DFT results

tetragonal BiCuOTe (bismuth copper oxytelluride) [P4/nmm] by r2SCAN + spin-orbit coupling (remark: The undoped crystal's own electrons and holes change the coefficient by 10 μV/K or more up to 10²⁰ per cm³ at 300 K, up to 10²⁰ at 600 K and up to 10²¹ at 900 K, and the second set's often at heavier doping and lower temperature too. Those values, of which some even have their sign reversed, hang on the overlap, and on giving electrons and holes the same relaxation time. r2SCAN can close a real gap. HSE06 gives these bands a gap of 0.20 eV) → intrinsic a-axis conductivity per unit relaxation time (σa/τ) at T = 300 K 8.5 ×10¹⁸ per Ω m s, intrinsic a-axis conductivity per unit relaxation time (σa/τ) at T = 600 K 19 ×10¹⁸ per Ω m s, intrinsic a-axis conductivity per unit relaxation time (σa/τ) at T = 900 K 32 ×10¹⁸ per Ω m s, intrinsic σ/τ along c at 300 K 3.9 ×10¹⁸ per Ω m s, intrinsic σ/τ along c at 600 K 8.8 ×10¹⁸ per Ω m s, intrinsic σ/τ along c at 900 K 15 ×10¹⁸ per Ω m s
GdSi on Si (110), with Al segregation by r2SCAN with HSE06 band edges (remark: this method failed its lab check; 4f levels left out) → barrier height ΦBn 0.47 eV, barrier height ΦBp 0.65 eV
Ti2ZnC MAX phase by DFT-r2SCAN → superconducting critical temperature Tc at μ* = 0.10 0.87 K, superconducting critical temperature Tc at μ* = 0.16 0.18 K
tetragonal Ra3OsO7 [P4/mbm] by r2SCAN shifted to the HSE06 gap → calculated offset of the absorption onset above the band gap 0.14 eV, direct-transition absorption onset at α = 10 × 10⁴ cm⁻¹ 1.36 eV, coefficient of direct absorption for 589 nm light 10 per μm, photovoltaic efficiency limit of a 0.5 μm film from direct optical transitions 25.8 %
orthorhombic InTa2Se4 [Imm2] by r2SCAN+rVV10 → N(EF) with SOC 0.37 per eV per atom
rhombohedral LaCo2PaO6 [R-3] by r2SCAN+U → energy above the ground-state hull 156 meV atom⁻¹, density ρ 6.51 g/cc, ΔHf (incl. SOC) -2.800 eV per atom
Sr2HfS3 [P63/mmc] by r2SCAN+rVV10 → average volume per atom 22.4 Å^3/atom
Si→Ge substitution at the CoSi2(001)/Si(001) interface (7-fold coordination model), 1.69×10¹⁴ per cm² by DFT-r2SCAN (remark: the contact is strongly strained; an idealized interface; this method failed its lab check) → energy of the substitutional solute deep inside the Si region, relative to the primary interface site 0.02 eV, energy at the substitutional site in the seventh Si atomic layer relative to the main interface site 0.02 eV, ΔE (substituting for Si in Si atomic layer 3, relative to the main interface site) 0.00 eV, substitutional impurity energy in the second atomic plane of silicon, referenced to the principal interface site 0.14 eV, energy difference ΔE for Si-site substitution in the first Si atomic layer, measured from the main interface site 0.31 eV, energy at the Si site in bulk CoSi2 relative to the main interface site 0.69 eV
monoclinic Ta2V2AlSn [C2/m] by DFT-r2SCAN → density ρ 10.32 g/cc, average nearest-neighbor distance ⟨dNN⟩ 2.704 Å, mean Sn–neighbor distance (12 nearest neighbors) 2.814 Å, mean Al–neighbor distance (12 nearest neighbors) 2.810 Å
BiGaO3 [Pcca], -2.4% uniaxial strain along [001] by r2SCAN+D4 → calculated band gap 2.38 eV
monoclinic ordered In0.875Ga0.125Se0.875S0.125 [Pm] by r2SCAN+D3(BJ) → unit cell dimension a 6.879 Å, b lattice parameter 3.966 Å, cell length c 16.73 Å
MoSi2 on Si (001), with Ag segregation by DFT-r2SCAN → interface energy E_int 1.78 J m⁻²
orthorhombic Y2Pd3P [Fmmm] by DFT-r2SCAN → reflectance at 450 nm 45 %, reflectance at 550 nm 55 %, reflectance at 633 nm 58 %, reflectance at 650 nm 58 %
orthorhombic Ta5B6 [Cmmm] by the Boltzmann equation for a metal (on r2SCAN's electron-phonon coupling, with PBEsol's spin-orbit correction) → electron MFP at 300 K 10.5 nm, electron-phonon resistivity ρe-ph at T = 300 K 13.79 μΩ cm, electrical resistivity of a square nanowire 8 nm wide at 300 K (r2SCAN, with any SOC correction) 25.9 μΩ cm, Drude momentum relaxation time of electrons at 300 K in r2SCAN, with any spin-orbit coupling correction included 14.3 fs, ρ_max/ρ_min over directions (r2SCAN, SOC-corrected where applicable) 1.22, electrical resistivity due to phonon scattering at 300 K in the direction of highest conductivity (r²SCAN plus any spin-orbit coupling correction) 12.64 μΩ cm
monoclinic Tl3AgMn2Se6 [C2/m] by DFT-r2SCAN → Ag atomic magnetic moment μ(Ag) -0.10 μB, Mn atomic magnetic moment μ(Mn) 3.80 μB
orthorhombic ordered Zr0.5Ti0.5TaSi4 [Pmm2], Pb substitutional on Ti (Pb_{Ti}), 1 in 4 by DFT-HSE06 (remark: doubtful: it includes the strain energy of another functional's geometry) → ΔE_sub 6.43 eV
orthorhombic LiAlTiO4 [Imma], (103) surface by DFT-r2SCAN (remark: may be polar) → E_surf 1.47 J m⁻²
YAlSe3 [Pm] by r2SCAN+rVV10 → number of 4d electrons per yttrium atom in filled states 1.8, number of 3p electrons per aluminum atom in filled states 1.7, number of 4p electrons per selenium atom in filled states 4.6, Se 4p-band center vs. VBM (occupied states) -1.98 eV
trigonal KInBr3 [P-3] by r2SCAN and r2SCAN+rVV10 → ωLO,max 243 cm^-1
crystalline MoTa–amorphous ZrO2 interface, with 2 O/nm² at the interface by r2SCAN with HSE06 band edges (remark: a learned potential made the glass; doubtful) → barrier height ΦBp 3.97 eV
trigonal HfSeS [P3m1] by r2SCAN + spin-orbit coupling (remark: The undoped crystal's own electrons and holes change the coefficient by 10 μV/K or more up to 10¹⁸ per cm³ at 900 K, and the second set's often at heavier doping and lower temperature too. Those values hang on the gap, and on giving electrons and holes the same relaxation time. r2SCAN usually makes a gap too narrow. HSE06 gives these bands a gap of 1.28 eV) → S_undoped(600 K) 43 μV/K, S_undoped(900 K) -22 μV/K
orthorhombic Sc5Pt2Au [Pbam] by DFT-r2SCAN → Sc 3d PDOS at EF (states/eV/Sc atom) 1.12, Pt 5d PDOS at EF (states/eV/Pt atom) 0.23, Au 5d PDOS at EF (states/eV/Au atom) 0.063
tetragonal MgCuAs [P4/nmm], electrons by HSE06 + spin-orbit coupling → S at carrier concentration 1e+18 cm⁻³ and T = 300 K -295 μV/K, S at carrier concentration 1e+19 cm⁻³ and T = 300 K -251 μV/K, S at carrier concentration 1e+20 cm⁻³ and T = 300 K -88 μV/K, S at carrier concentration 1e+21 cm⁻³ and T = 300 K -27 μV/K
tetragonal SrO2 (001)/columbite CaNb2O6 (010) heterojunction by r2SCAN+rVV10 with HSE06 band edges → VBM of the film relative to the substrate 1.26 eV, CBM of the film relative to the substrate 0.68 eV